DFT results

* AlZr2 (Cmcm): DFT (PBEsol) cell volume (12 atoms) 239.4 Å³